PbNb2O6 [Pmma], at the lattice parameters of BaNb2O6; r²SCAN (remark: doubtful: two programs disagree under PBEsol); mean distance from the Pb site to its 6 nearest neighbours: 2.733 Å